Q: What does r2SCAN give for NiInBi [F-43m, no. 216] (remark: metallic, and in good metals electrons carry most of the heat)?
A: The ratio of bulk to shear moduli (K/G) is 2.77, the longitudinal wave velocity is 3.52 km/s, the sound velocity vT (shear mode) is 1.74 km/s, the mean sound velocity vm is 1.95 km/s, the T_Debye is 209 K and the minimum lattice contribution to the thermal conductivity is 0.50 W/(m K).

Q: What does r2SCAN+rVV10 give for Ba2PtSb2 [C2/m, no. 12] (remark: metallic, and in good metals electrons carry most of the heat)?
A: The ratio of bulk to shear moduli (K/G) is 1.97, the longitudinal wave velocity is 3.28 km/s, the sound velocity vT (shear mode) is 1.80 km/s, the mean sound velocity vm is 2.01 km/s, the T_Debye is 186 K and the minimum lattice contribution to the thermal conductivity is 0.37 W/(m K).